PtRu3 (space group Pm-3m) by TPSS → conventional cell volume 55.76 Å³, number of formula units Z 1
α-cristobalite SiO2 (space group P41212) by Tersoff (force field) → conventional cell volume 183.7 Å³, number of formula units Z 4, volume per atom 15.31 Å³
tetragonal Nb5Te4 (space group I4/m) by PET-OMat-S (machine-learned potential) → conventional cell volume 408.6 Å³, number of formula units Z 2, volume per atom 22.70 Å³
rhombohedral Ru6Ti5Sb3 (space group R3m) by r2SCAN → conventional cell volume (hexagonal axes) 699.3 Å³, number of formula units Z 3, volume per atom 16.65 Å³
orthorhombic ZnCd4Te5 (space group Imm2) by r2SCAN → conventional cell volume (20 atoms) 676.2 Å³, volume per atom 33.81 Å³
Cs2Au2ZrS3Se (space group P1) by PBEsol → conventional cell volume 250.8 Å³, number of atoms in the cell 9
hexagonal BiInNi (space group P63mc) by r2SCAN+rVV10 → conventional cell volume 131.1 Å³, number of atoms in the cell 6
bulk Janus 3R-MoSSe by PBE+D3(BJ) → conventional cell volume (hexagonal axes, 9 atoms) 165.4 Å³
trigonal WZrN (space group P3m1) by PBE → conventional cell volume (3 atoms) 42.44 Å³, volume per atom 14.15 Å³
monoclinic AlV (space group P21/m) by MS-B86bl → conventional cell volume (Z = 2) 57.18 Å³
monoclinic TiHfPbCaO6 (space group Pm) by SevenNet-0+D3(BJ) (machine-learned potential) → conventional cell volume (10 atoms) 132.4 Å³
orthorhombic Fe2CaSi2 (space group Fmmm) by HSE06 (remark: doubtful: the cell isn't fully relaxed) → conventional cell volume (Z = 4) 311.8 Å³, volume per atom 15.59 Å³
orthorhombic GeSe (space group Imm2) by r2SCAN+rVV10 → conventional cell volume 304.2 Å³, number of formula units Z 6, volume per atom 25.35 Å³
PdPt (space group C2/m) by rVV10 → conventional cell volume (8 atoms) 127.8 Å³
tetragonal Ni4ZrAs2 (space group P42/mnm) by r2SCAN → conventional cell volume 184.1 Å³, number of formula units Z 2
orthorhombic Cu2Mg5Ca (space group Immm) by PET-MAD-S 1.6 (machine-learned potential) → conventional cell volume 347.2 Å³, number of atoms in the cell 16
half-Heusler YPdBi (space group F-43m) by r2SCAN → conventional cell volume 299.2 Å³, number of formula units Z 4, volume per atom 24.93 Å³
monoclinic MoN2Br2 (space group C2/m) by rev-vdW-DF2 → conventional cell volume (Z = 4) 424.6 Å³
tetragonal CoLiAsO4 (space group I-42d) by HSE06 → conventional cell volume 1114 Å³, number of atoms in the cell 112
CsCl-type CoSi (space group Pm-3m) by revPBE → conventional cell volume (Z = 1) 21.86 Å³
tetragonal MgSe (space group P42/mnm) by r2SCAN → conventional cell volume 219.2 Å³, number of atoms in the cell 8
Hf2Br5I (space group Amm2) by rVV10 → conventional cell volume 506.2 Å³, number of formula units Z 2
tetragonal HgTl2F6 (space group P4/nmm) by r2SCAN → conventional cell volume (18 atoms) 352.1 Å³, volume per atom 19.56 Å³
CrTiVN3 (space group P3m1) by PET-OMat-S (machine-learned potential) → conventional cell volume 108.3 Å³, number of formula units Z 2